Computed values

ZrPd7 [I4/mmm] / r²SCAN / 400–700 nm absorption cross section per volume of a sphere in water in the small-particle limit: 14 μm²/μm³ / 700–1350 nm absorption cross section per volume of a sphere in water in the small-particle limit: 3.9 μm²/μm³
SrCa2Cu2 [Cmc2_1] / r²SCAN+rVV10 / 400–700 nm absorption cross section per volume of a sphere in water in the small-particle limit: 49 μm²/μm³ / 700–1350 nm absorption cross section per volume of a sphere in water in the small-particle limit: 5.3 μm²/μm³